tetragonal MoIr3Al2 (space group No. 123), (110) face, 12.2 Å film by PET-OMAD-S (machine-learned potential) → surface energy σ 2.6 J/m2
Ca2As2O7 (space group P-1), (100) surface by r²SCAN → surface energy σ 0.5 J/m2
CsCl-type ZrRu, (210) face by r²SCAN → surface energy σ 2.5 J/m2
orthorhombic Y2Se3 (space group No. 70), (103) face, top layer Y2Se3, then Y2Se3 by r²SCAN+rVV10 → surface energy σ 0.6 J/m2
Ba3SnO (space group Imma), (121) surface, ending in 2 Ba over Ba2Sn2O2 by r²SCAN+rVV10 → surface energy σ 0.6 J/m2
monoclinic ZnWO4 (space group No. 14), (001) face, 10.3 Å film by r²SCAN+rVV10 → surface energy σ 1.0 J/m2
PdSeO3 (space group P21/m), (100) surface, ending in Se over 3 O by r²SCAN+rVV10 → surface energy σ 0.7 J/m2
cubic Hf2GeN4 (space group No. 227), (111) face by r²SCAN → surface energy σ 1.8 J/m2
cubic ordered Cd0.25Zn0.75S (space group No. 215), (100) face by r²SCAN → surface energy σ 0.7 J/m2
Ba8HfIr4Ta3O24 (space group Pm-3m), (111) surface by r²SCAN → surface energy σ 1.6 J/m2
YPtSb (space group F-43m), (210) surface by r²SCAN → surface energy σ 1.3 J/m2
HfSe (space group P-6m2), (10-12) surface by r²SCAN+rVV10 → surface energy σ 1.7 J/m2
tetragonal Pb4SnSSe4 (space group No. 87), (100) face, 4.8 Å film by LDA (remark: doubtful: it includes the strain energy of another functional's geometry) → surface energy σ 0.6 J/m2
tetragonal Pb3SnTe4 (space group No. 123), (110) face by r²SCAN+rVV10 → surface energy σ 0.3 J/m2
TiAl2 (space group I41/amd), (114) surface by r²SCAN → surface energy σ 1.8 J/m2
cubic Li2CuSn (space group No. 216), (331) face by r²SCAN → surface energy σ 0.8 J/m2